Calculated properties

Cu2CdSiSe2S2 in C2 | r²SCAN | percentage change in lattice constant a for a volume change of 1%: 0.39 | percentage b-axis strain at 1% volumetric strain: 0.28 | % change in c per 1% change in cell volume: 0.29
hexagonal mercuric oxide | r²SCAN+rVV10 | percentage change in lattice constant a for a volume change of 1%: 0.39 | % change in c per 1% change in cell volume: 0.22
ZnMgS2 in Pna21 | r²SCAN | percentage change in lattice constant a for a volume change of 1%: 0.33 | percentage b-axis strain at 1% volumetric strain: 0.34 | % change in c per 1% change in cell volume: 0.33
TbNiIn in P-62m | r²SCAN | percentage change in lattice constant a for a volume change of 1%: 0.30 | % change in c per 1% change in cell volume: 0.40
SrGe2F6 in C2/m | r²SCAN+rVV10 | percentage change in lattice constant a for a volume change of 1%: 0.40 | percentage b-axis strain at 1% volumetric strain: 0.15 | % change in c per 1% change in cell volume: 0.49
Bi6SeO12 in R-3 | r²SCAN | percentage change in lattice constant a for a volume change of 1%: 0.45 | % change in c per 1% change in cell volume: 0.09
rhombohedral LaAlO3 in R-3c | r²SCAN | percentage change in lattice constant a for a volume change of 1%: 0.34 | % change in c per 1% change in cell volume: 0.32